Simulation summary

C14H16N2O2 (P21, no. 4) by r2SCAN+rVV10 -> mean Bader basin volume V_Bader of C 9.1 Å^3, mean Bader basin volume V_Bader of H 6.6 Å^3, mean Bader basin volume V_Bader of O 17.0 Å^3, mean Bader basin volume V_Bader of N 13.2 Å^3
monoclinic sodium closo-dodecaborate by r2SCAN -> mean Bader basin volume V_Bader of Na 9.8 Å^3, mean Bader basin volume V_Bader of B 6.7 Å^3, mean Bader basin volume V_Bader of H 11.5 Å^3
TlFeVSe3 (P21/m, no. 11) by r2SCAN -> mean Bader basin volume V_Bader of Tl 31.5 Å^3, mean Bader basin volume V_Bader of Fe 12.6 Å^3, mean Bader basin volume V_Bader of V 10.8 Å^3, mean Bader basin volume V_Bader of Se 28.7 Å^3
CaFeP2O7 (P-1, no. 2) by r2SCAN+U -> mean Bader basin volume V_Bader of Ca 12.0 Å^3, mean Bader basin volume V_Bader of Fe 11.7 Å^3, mean Bader basin volume V_Bader of P 2.8 Å^3, mean Bader basin volume V_Bader of O 15.2 Å^3
La3Te2S (C2/m, no. 12) by r2SCAN+rVV10 -> mean Bader basin volume V_Bader of La 24.3 Å^3, mean Bader basin volume V_Bader of Te 41.4 Å^3, mean Bader basin volume V_Bader of S 29.3 Å^3
Sr3MnHf2O9 (P-3m1) by r2SCAN+U -> mean Bader basin volume V_Bader of Sr 16.3 Å^3, mean Bader basin volume V_Bader of Mn 6.5 Å^3, mean Bader basin volume V_Bader of Hf 9.5 Å^3, mean Bader basin volume V_Bader of O 13.1 Å^3
PtVTe4 (P2/m, no. 10) by r2SCAN+rVV10 -> mean Bader basin volume V_Bader of Pt 20.5 Å^3, mean Bader basin volume V_Bader of V 12.1 Å^3, mean Bader basin volume V_Bader of Te 30.7 Å^3
K2PbZrS4 (P2/m, no. 10) by r2SCAN+rVV10 -> mean Bader basin volume V_Bader of K 20.9 Å^3, mean Bader basin volume V_Bader of Pb 23.7 Å^3, mean Bader basin volume V_Bader of Zr 13.2 Å^3, mean Bader basin volume V_Bader of S 31.3 Å^3